Computed values

1. monoclinic Ca5CoO6 (space group C2/m, #12), neutral interstitial Ca (Ca_i), 36-atom simulation cell, with respect to the elemental phases: PBEsol formation energy 0.07 eV
2. KLa2PtO5 (space group P4/mbm): r2SCAN calculated band gap 0.12 eV
3. tetragonal La2Ir3AgGe4 (space group P-4m2, #115): r2SCAN plasma frequency 3.89 eV, rms Fermi velocity 4.92 ×10⁵ m/s, resistivity times mean free path 16.7 ×10⁻¹⁶ Ω m², lowest plasma frequency 1.95 eV, highest plasma frequency 4.56 eV, resistivity times mean free path along best axis 12.2 ×10⁻¹⁶ Ω m²
4. tetragonal Mn3Rh (space group I4/mmm, #139): r2SCAN plasma frequency 2.80 eV, rms Fermi velocity 3.10 ×10⁵ m/s, resistivity times mean free path 21.2 ×10⁻¹⁶ Ω m², lowest plasma frequency 2.23 eV, highest plasma frequency 3.04 eV, resistivity times mean free path along best axis 18.5 ×10⁻¹⁶ Ω m²
5. monoclinic Ag2BrClF (space group C2/m, #12): r2SCAN+rVV10 states at the Fermi level per eV per atom of its element (Ag 4d) 0.41, states at the Fermi level per eV per atom of its element (Br 4p) 0.46, states at the Fermi level per eV per atom of its element (Cl 3p) 0.36, states at the Fermi level per eV per atom of its element (F 2p) 0.16
6. P63/mmc WSe2(0001) deposited on F-43m CuI(110): r2SCAN+rVV10 with HSE06 band edges valence offset (film less substrate) 0.48 eV, conduction offset (film less substrate) -0.66 eV
7. C13H14BClN4O4 (space group P-1): r2SCAN+rVV10 nearest neighbours (C–C) 1.38 Å, nearest neighbours (C–Cl) 1.74 Å
8. BaIrSb (space group P213): r2SCAN+rVV10 mean Bader charge (Ba) 1.29 e, mean Bader charge (Ir) -1.27 e, mean Bader charge (Sb) -0.02 e